tetragonal MnSn₄Te₅ [No. 79], (110)-oriented surface, outermost layer Sn, subsurface Te by r²SCAN+rVV10 => mean surface energy 0.39 J/m², mean tensile surface stress averaged over directions -0.2 N/m
monoclinic MnPd₄Sb [No. 12] by r2SCAN => site moments (Mn) 4.15 μB, site moments (Sb) -0.05 μB
hexagonal AuNaTe [No. 194], (112̄4)-oriented surface by r2SCAN => surface ionization energy 4.76 eV
monoclinic CoSeO₃·H₂O [No. 14] by r²SCAN+U+rVV10 => energy above hull 8 meV/atom, density 3.92 g/cm³
orthorhombic Ba₂BiS₅Sb [No. 36] by r²SCAN + SOC (remark: The undoped crystal's own electrons and holes change the coefficient by 10 μV/K or more up to 10²⁰ per cm³ at 300 K, up to 10²⁰ at 600 K and up to 10²⁰ at 900 K, and the second set's often at heavier doping and lower temperature too. Those values hang on the gap, and on giving electrons and holes the same relaxation time. r2SCAN can close a real gap. HSE06 gives these bands a gap of 0.22 eV) => undoped Seebeck coefficient (300 K) 25 μV/K, undoped Seebeck coefficient (600 K) 26 μV/K, undoped Seebeck coefficient (900 K) 27 μV/K
quartz (silica) [No. 154], Ga_Si–Naᵢ by PBE0 (remark: the host may rearrange around Ga_Si–Na_i(-2); Ga_Si–Na_i(-2) may not be converged; some electrons of Ga_Si–Na_i(-2) may be the host's own; the host may rearrange around Na_i(-1)) => binding energy (positive if they attract) (Ga_Si(-1) + Na_i(-1) → Ga_Si–Na_i(-2)) 0.52 eV
hexagonal Bi₃Ge₃La₁₀ [No. 189] by r2SCAN => quadrupole coupling size (Bi) 188 MHz, highest NQR line (Bi) 31.4 MHz
Ni2TiIn [Fm-3m] by LAK => spin moment of Ni 0.53 μB, spin moment of Ti 0.05 μB
monoclinic IrPd₃Te₆ [No. 8] by PBEsol => density 9.193 g/cm³, mean distance to the nearest neighbour 2.645 Å, lattice constant a 6.938 Å, lattice constant b 4.006 Å, lattice constant c 16.77 Å, β of the conventional cell 98.17 °
Gd2Mo2C3 [C2/m] by r2SCAN => interband ε2 (0.5 eV) 54, interband ε2 (0.75 eV) 39, interband ε2 (1 eV) 33, interband ε2 (1.25 eV) 29, interband ε2 (1.5 eV) 20, interband ε2 (2 eV) 14
orthorhombic AsP₃Si₂Ta [No. 62] by r2SCAN => largest atomic moment 0.25 μB, magnetisation 0.00 T, size of the spin polarisation at Fermi level 0.00 %, lead of parallel spins over the best other order -8 meV per magnetic atom
cubic CoGaNb₆ [No. 200] by SCAN => magnetic moment 0.15 μB/atom